| Compound | Space group | experimental value | Functional | Result |
|---|---|---|---|---|
| YAsO4 | P21/c | YAsO4 (I41/amd): heat capacity 120.75 J/(mol K) (single crystal, 298.15 K) | r2SCAN, quasi-harmonic to first order, at constant pressure, with the electrons' part, if any | C_p(300 K) from r2SCAN 110.4 J/(mol K) |
| YScS2 | P4/mmm | - | DFT-PBEsol | coefficient of linear expansion at 300 K averaged over the three principal axes 12.56 ppm/°C; macroscopic Grüneisen parameter at 300 K 1.957; C_p at 300 K 94.04 J/(mol K); entropy S at T = 298.15 K 115.64 J/(mol K) |
| Pb2ZrO5 | P21/c | - | PET-MAD, harmonic, at constant volume, on a structure that the potential relaxed and DFT didn't | constant-volume heat capacity C_V at 298 K (MLIP, harmonic approximation) 165.6 J/(mol K) |
| RhBi3 | Im-3 | RhBi3 (Pnma): density 11.34 g/cm³ (powder, 293 K, annealed at 250 C, immersion in CCl4) | r2SCAN+rVV10 | distance to the convex hull 1 meV atom⁻¹; atomization energy per atom 3.54 eV atom⁻¹; electronic density of states at the Fermi level N(E_F) 0.06 per eV per atom; bare electronic specific heat coefficient γ 0.56 mJ/(mol K²); crystal density 10.77 g/cm^3; formation energy with SOC -0.112 eV atom⁻¹ |
| CoAl4 | I4/m | - | PBEsol+DMFT | Sommerfeld parameter γ 6.865 mJ/(mol K²) |
| RhPtAl | I4mm | - | DFT-r2SCAN | distance to the convex hull 64 meV atom⁻¹; atomization energy per atom 5.69 eV atom⁻¹; electronic density of states at the Fermi level N(E_F) 0.44 per eV per atom; bare electronic specific heat coefficient γ 3.09 mJ/(mol K²); crystal density 12.83 g/cm^3; formation energy with SOC -0.764 eV atom⁻¹ |
| Y2Ni2Ag3 | Cmmm | - | DFT-r2SCAN | distance to the convex hull 40 meV atom⁻¹; atomization energy per atom 4.01 eV atom⁻¹; electronic density of states at the Fermi level N(E_F) 0.49 per eV per atom; bare electronic specific heat coefficient γ 8.05 mJ/(mol K²); crystal density 7.78 g/cm^3 |
| Sr2InSi2 | Cmmm | - | DFT-r2SCAN | distance to the convex hull 49 meV atom⁻¹; atomization energy per atom 3.55 eV atom⁻¹; electronic density of states at the Fermi level N(E_F) 0.40 per eV per atom; bare electronic specific heat coefficient γ 4.65 mJ/(mol K²); crystal density 4.20 g/cm^3 |
| Zr3Pt3Zn2Al | Amm2 | - | DFT-r2SCAN | distance to the convex hull 3 meV atom⁻¹; atomization energy per atom 5.50 eV atom⁻¹; electronic density of states at the Fermi level N(E_F) 0.54 per eV per atom; bare electronic specific heat coefficient γ 11.43 mJ/(mol K²); crystal density 10.72 g/cm^3; formation energy with SOC -0.987 eV atom⁻¹ |
| Ta6Co16Ge7 | Fm-3m | - | DFT-r2SCAN | distance to the convex hull 94 meV atom⁻¹; atomization energy per atom 5.40 eV atom⁻¹; electronic density of states at the Fermi level N(E_F) 0.54 per eV per atom; bare electronic specific heat coefficient γ 37.1 mJ/(mol K²); crystal density 11.61 g/cm^3; formation energy with SOC -0.209 eV atom⁻¹ |
| PtCuAu14 | Amm2 | - | DFT-r2SCAN | distance to the convex hull 29 meV atom⁻¹; atomization energy per atom 3.59 eV atom⁻¹; electronic density of states at the Fermi level N(E_F) 0.36 per eV per atom; bare electronic specific heat coefficient γ 13.6 mJ/(mol K²); crystal density 18.33 g/cm^3; formation energy with SOC 0.005 eV atom⁻¹ |
| α-Co2P2O7 | - | - | r2SCAN+U | heat capacity C_v at 50 K 24 J/(mol K); heat capacity C_v at 100 K 74 J/(mol K); heat capacity C_v at 200 K 141 J/(mol K); heat capacity C_v at 298 K 180 J/(mol K); heat capacity C_v at 600 K 238 J/(mol K); heat capacity C_v at 1000 K 258 J/(mol K) |
| Sr2Zr7O16 | R-3 | - | r2SCAN, harmonic | r2SCAN first phonon gap ω_top/ω_bottom (no gap = 1) 1.04; zero-point energy E_ZP from r2SCAN phonons 65.2 meV atom⁻¹; entropy of lattice vibrations at 298 K at the r2SCAN level 468 J/(mol K) |
| Ca3Ag8Zn3 | Immm | - | DFT-r2SCAN | distance to the convex hull 40 meV atom⁻¹; atomization energy per atom 2.60 eV atom⁻¹; electronic density of states at the Fermi level N(E_F) 0.41 per eV per atom; bare electronic specific heat coefficient γ 13.7 mJ/(mol K²); crystal density 6.80 g/cm^3 |
| Ni6GaTe2 | I4mm | - | DFT-r2SCAN | distance to the convex hull 52 meV atom⁻¹; atomization energy per atom 4.12 eV atom⁻¹; electronic density of states at the Fermi level N(E_F) 0.52 per eV per atom; bare electronic specific heat coefficient γ 11.07 mJ/(mol K²); crystal density 8.68 g/cm^3; formation energy with SOC -0.192 eV atom⁻¹ |
| Sc2Fe9Ga8 | R-3m | - | DFT-r2SCAN | distance to the convex hull 3 meV atom⁻¹; atomization energy per atom 4.12 eV atom⁻¹; electronic density of states at the Fermi level N(E_F) 0.40 per eV per atom; bare electronic specific heat coefficient γ 17.9 mJ/(mol K²); crystal density 7.07 g/cm^3 |